First-principles data

La2CuO4 (P6/mmm) by r2SCAN meta-GGA -> magnetic moment per formula unit 1.00 μB
intermetallic W$_3$Mn (Cmmm, #65) by DFT-LDA (remark: another spin order may be lower) -> magnetic moment 1.54 μB/formula unit
KYMg$_4$Se$_4$S$_2$ (P$\bar{3}$m1, #164) by r2SCAN meta-GGA -> magnetic moment 0.00 μB per formula unit
lutetium aluminum vanadium oxide Lu$_3$Al$_3$V$_2$O$_{12}$ (Ia$\bar{3}$d, #230) by r2SCAN meta-GGA (remark: the magnetic order is undecided) -> magnetic moment per formula unit 4.0 μB
CsGa$_2$AsS$_2$ (P$\bar{4}$m2, #115) by r2SCAN meta-GGA -> net magnetic moment per f.u. 0.00 Bohr magnetons
intermetallic PtFePdNi (P2/m, #10) by TM (remark: another spin order may be lower) -> magnetic moment 4.42 μB/formula unit
GdNiBC (P4/nmm, #129) by r2SCAN meta-GGA (remark: the magnetic order is undecided) -> magnetic moment 7.06 μB/formula unit
Ca4MnFe8O17 (C2) by r2SCAN meta-GGA (remark: another spin order may be lower) -> net moment per formula unit 14.58 μB
SrBiMnFeO$_6$ (R3, #146) by r2SCAN+U -> total magnetic moment 8.0 μB per formula unit
intermetallic Ni$_2$Au (Fd$\bar{3}$m, #227) by r2SCAN meta-GGA -> total spin moment per formula unit 1.06 μB
Zn5GeF12 (C2/m) by HSE06 hybrid DFT -> net magnetic moment 0.00 μB/formula unit
cobalt telluride CoTe$_3$ (R$\bar{3}$, #148) by r2SCAN meta-GGA -> net magnetic moment per f.u. 1.62 Bohr magnetons